Simulation summary

- BeHgZn3S5 (Imm2): PET-OMAD-S (machine-learned potential) shear modulus (Hill average) 31.98 GPa, Young's modulus (Hill average) 84.07 GPa, Poisson's ratio (Hill average) 0.314, longitudinal speed of sound in a polycrystal 4.912 km/s, transverse speed of sound in a polycrystal 2.556 km/s, elastic Debye temperature 318.0 K
- Fe$_3$Si (111)/AgScSe$_2$ (0001) stack: r²SCAN+rVV10 with HSE06 band edges (remark: this method failed a lab check: a barrier's change between two metals on one substrate) electron barrier 0.239 eV, hole barrier 1.11 eV
- Ta (110)/hexagonal GaN (11$\bar{2}$0) stack, coincidence cell 2: r²SCAN+rVV10 with HSE06 band edges (remark: this method failed a lab check: a barrier's change between two metals on one substrate) electron barrier 0.670 eV, hole barrier 2.53 eV
- Mg2CdZnS4 (P3m1), P3m1 order with 20% unlike pairs: PBEsol calculated band gap 1.9 eV
- SnGeVO$_6$ (P4$_2$nm): r²SCAN+U nearest neighbours (Ge–O) 1.89 Å, nearest neighbours (V–O) 1.92 Å, nearest neighbours (Sn–O) 2.03 Å
- Ag$_2$In$_2$Se$_3$S (C2), point defect $\mathrm{F_{S}}$, Δμ at the growth limit of lowest defect ΔH$_f$: r²SCAN+rVV10 with HSE06 band edges (remark: further charges may be stable) formation energy with Fermi level at valence band top (charge +1) 0.50 eV, formation energy with Fermi level at valence band top (charge -1) 2.72 eV
- Ti$_2$InSi (P4/mmm), in the Ti$_2$InGa lattice: PBEsol elastic constant C13 61.33 GPa, elastic constant C33 190.0 GPa, elastic constant C44 66.58 GPa, Poisson's ratio (Hill average) 0.334, longitudinal speed of sound in a polycrystal 5.169 km/s, transverse speed of sound in a polycrystal 2.580 km/s
- NaPd$_4$As$_3$ (Imm2): r2SCAN interband ε2 (3 eV) 8.9, interband ε2 (5 eV) 6.5
- ZrFe$_4$Rh (F$\bar{4}$3m): r²SCAN + spin-orbit coupling orbital moments (spins along a, Zr) -0.017 μB, orbital moments (spins along a, Fe) 0.048 μB, orbital moments (spins along a, Rh) 0.093 μB
- Ca2SiGeO6 (Fm-3m): MACE-MPA-0 (machine-learned potential) lowest optical phonon at the zone centre (negative if imaginary) -182.4 cm⁻¹
- CsPbRuBr6 (C2): r²SCAN+rVV10 magnetisation 0.036 T
- La$_4$Zr$_3$O$_{12}$ (P1): r2SCAN (remark: without LO-TO splitting) highest zone-center phonon frequency 681 cm-1
- ZnSbF$_5$ (C2/c): r2SCAN elastic constant (C11) 66.8 GPa, elastic constant (C12) 14.2 GPa, elastic constant (C13) 38.2 GPa, elastic constant (C22) 64.9 GPa, elastic constant (C23) 34.2 GPa, elastic constant (C33) 123 GPa
- TaCoSi (P-42m): LDA (remark: doubtful: it includes the strain energy of another functional's geometry) formation energy -0.4 eV/atom
- HfZr2Cu (P4/mmm), +1.6% biaxial strain in the (001) plane, other dimensions held: HSE06 calculated band gap 0.0 eV
- C$_{32}$H$_{32}$Br$_2$N$_4$Pd (P$\bar{1}$): r²SCAN+rVV10 volume 10 Å³/atom
- Sc$_2$Ag$_2$Al (Cmmm), (110) facet, 4.2 Å thin film: vdW-DF3-opt1 density of states within about 0.2 eV of the Fermi level 0.925 states/eV per atom
- In$_3$AsSe$_3$ (Pmn2$_1$): r²SCAN+rVV10 electron mass (along a) 0.10 m_e, electron mass (along c) 0.13 m_e, electron mass (along b) 0.13 m_e
- Y$_8$Ni$_2$Ru (C2/m): r2SCAN formation energy -0.2 eV/atom
- KBiO2 (C2/c): HSE06 calculated least direct gap 2.87 eV, calculated band gap with spin-orbit coupling 2.83 eV, density 5.90 g/cm³, energy above competing phases -37 meV/atom
- Mg$_6$TiO$_8$ (Fm$\bar{3}$m): LDA+U lowest optical phonon at the zone centre (negative if imaginary) 195.7 cm⁻¹, mean electronic relative permittivity 3.468, long-wavelength refractive index (mean over directions) 1.862, birefringence (extraordinary less ordinary index) 0.000
- BiRhCl$_6$ (C2): r²SCAN+rVV10 shifted to the HSE06 gap refractive index at 589 nm (nearly perpendicular to the ab plane) 2.13, refractive index at 589 nm (along b) 2.22, refractive index at 589 nm (at 6° from a) 2.22
- Ba$_3$Lu$_2$MoO$_9$ (P$\bar{3}$m1): r2SCAN distance to the next valence band 0.00 eV
- C16H10N4 (P-1): r²SCAN+rVV10 shifted to the HSE06 gap refractive index at long wavelengths 2.06, electronic permittivity 4.23, refractive index at 589 nm 2.24, birefringence at long wavelengths 0.956, birefringence at 589 nm 1.250, onset of direct absorption at 1 per μm 2.55 eV
- Hf$_2$W$_7$ (P$\bar{3}$m1): HSE06 density of states within about 0.2 eV of the Fermi level 0.566 states/eV per atom
- NaSbO$_3$ (Cmcm), (152) facet: r2SCAN surface energy 1.2 J/m2
- orthorhombic perovskite TbCoO$_3$: r²SCAN+U mean Bader basin volume (Tb) 12.8 Å³, mean Bader basin volume (Co) 7.1 Å³, mean Bader basin volume (O) 10.5 Å³
- MgScGa (P6$_3$/mmc): r2SCAN volume 19 Å³/atom
- La$_5$BiS$_4$ (C2/m): r²SCAN+rVV10 wavelength (dip in reflectance) 610 nm, reflectance (dip in reflectance) 17 %
- Y$_2$GeO$_5$ (Pnma): r2SCAN energy above hull 0.0 meV/atom, cohesive energy 6.47 eV/atom, density 5.25 g/cm³; vs experimental value: Y2GeO5 (phase not stated): density = 4.83 g/cm³
- wurtzite GaN, $\mathrm{Be_{Ga}}$–$\mathrm{F_{i}}$: HSE06 (remark: Be_Ga–F_i can rearrange into a lower defect; F_i can rearrange into a lower defect) binding energy (positive if they attract) (Be_Ga(-1) + F_i(+1) → Be_Ga–F_i(0)) 1.80 eV, binding energy (positive if they attract) (Be_Ga(-1) + F_i(0) → Be_Ga–F_i(-1)) 0.97 eV, binding energy (positive if they attract) (Be_Ga(-1) + F_i(-1) → Be_Ga–F_i(-2)) -0.55 eV
- Mg4Ir2AlSi (P-6m2): r2SCAN reflectance (450 nm) 49 %, reflectance (550 nm) 45 %, reflectance (633 nm) 45 %, reflectance (650 nm) 47 %